Computed values

formula & space group & functional & result \\
\hline
trigonal K$_{3}$Sr(BO$_{3}$)$_{2}$ & P$\bar{3}$m1 & r²SCAN & electrons per atom (filled shells, K 3p) 6.0; band centre from the Fermi level (filled shells, K 3p) -12.51 eV; electrons per atom (filled shells, B 2p) 1.0; band centre from the Fermi level (filled shells, B 2p) -3.97 eV; electrons per atom (filled shells, O 2p) 5.0; band centre from the Fermi level (filled shells, O 2p) -2.43 eV \\
orthorhombic Ba$_{2}$PdS$_{3}$ & Immm & r2SCAN+rVV10 & electrons per atom (filled shells, Ba 5p) 6.0; band centre from the Fermi level (filled shells, Ba 5p) -11.88 eV; electrons per atom (filled shells, Pd 4d) 9.0; band centre from the Fermi level (filled shells, Pd 4d) -2.37 eV; electrons per atom (filled shells, S 3p) 5.1; band centre from the Fermi level (filled shells, S 3p) -1.84 eV \\
monoclinic Ba$_{2}$YS$_{3}$ & C2/m & r2SCAN+rVV10 & electrons per atom (filled shells, Ba 5p) 6.0; band centre from the Fermi level (filled shells, Ba 5p) -14.27 eV; electrons per atom (filled shells, Y 4d) 1.9; electrons per atom (filled shells, S 3p) 5.2; band centre from the Fermi level (filled shells, S 3p) -4.29 eV \\
tetragonal Ni$_{6}$As & P4/mmm & r²SCAN & electrons per atom (filled shells, Ni 3d) 8.8; band centre from the Fermi level (filled shells, Ni 3d) -2.22 eV; electrons per atom (filled shells, As 4s) 1.7; band centre from the Fermi level (filled shells, As 4s) -12.53 eV; electrons per atom (filled shells, As 4p) 3.8; band centre from the Fermi level (filled shells, As 4p) -5.11 eV \\
monoclinic Tl$_{3}$Nd$_{2}$PmSe$_{6}$ & C2/m & r2SCAN+rVV10 & electrons per atom (filled shells, Tl 6s) 1.9; band centre from the valence band top (filled shells, Tl 6s) -4.83 eV; electrons per atom (filled shells, Tl 6p) 0.9; electrons per atom (filled shells, Nd 5d) 1.8; electrons per atom (filled shells, Pm 5d) 1.8; electrons per atom (filled shells, Se 4p) 4.6 \\
MnVS4 & P2/m & r2SCAN+rVV10 & electrons per atom (filled shells, Mn 3d) 5.3; band centre from the Fermi level (filled shells, Mn 3d) -3.59 eV; electrons per atom (filled shells, V 3d) 3.7; band centre from the Fermi level (filled shells, V 3d) -2.58 eV; electrons per atom (filled shells, S 3p) 4.5; band centre from the Fermi level (filled shells, S 3p) -3.23 eV \\
monoclinic La$_{4}$CNF$_{2}$ & P2/m & r²SCAN & electrons per atom (filled shells, N 2p) 3.9; band centre from the Fermi level (filled shells, N 2p) -3.29 eV; electrons per atom (filled shells, F 2p) 5.5; band centre from the Fermi level (filled shells, F 2p) -8.04 eV \\
alpha-rhombohedral B & - & r²SCAN & electrons per atom (filled shells, B 2p) 2.3; band centre from the valence band top (filled shells, B 2p) -5.66 eV \\
hexagonal Y$_{8}$IrIn$_{3}$ & P6$_{3}$mc & r²SCAN & electrons per atom (filled shells, In 5p) 2.7; band centre from the Fermi level (filled shells, In 5p) -1.76 eV \\
orthorhombic RbAsH$_{2}$ & Pmmn & r²SCAN & electrons per atom (filled shells, Rb 4p) 6.0; band centre from the valence band top (filled shells, Rb 4p) -11.44 eV; electrons per atom (filled shells, As 4s) 1.6; band centre from the valence band top (filled shells, As 4s) -10.10 eV; electrons per atom (filled shells, As 4p) 4.0; band centre from the valence band top (filled shells, As 4p) -2.26 eV \\
cubic Y$_{4}$AlSe$_{3}$ & Pm$\bar{3}$m & r²SCAN & electrons per atom (filled shells, Y 4d) 2.1; band centre from the Fermi level (filled shells, Y 4d) -3.10 eV; electrons per atom (filled shells, Al 3p) 2.4; band centre from the Fermi level (filled shells, Al 3p) -1.29 eV; electrons per atom (filled shells, Se 4p) 4.6; band centre from the Fermi level (filled shells, Se 4p) -4.84 eV \\
Rb2Na2PaSe4 & C2/m & r2SCAN+rVV10 & electrons per atom (filled shells, Rb 4p) 6.0; band centre from the valence band top (filled shells, Rb 4p) -11.94 eV; electrons per atom (filled shells, Pa 6d) 2.4; electrons per atom (filled shells, Pa 5f) 1.8; band centre from the valence band top (filled shells, Pa 5f) -0.91 eV; electrons per atom (filled shells, Se 4p) 4.9 \\